DFT results

Bi2S3 (space group R-3c), electrons by HSE06 + spin-orbit coupling → largest ratio of power factor to scattering time at 300 K 14 ×10¹⁰ W/(m K² s), largest ratio of power factor to scattering time at 600 K 33 ×10¹⁰ W/(m K² s), largest ratio of power factor to scattering time at 900 K 46 ×10¹⁰ W/(m K² s)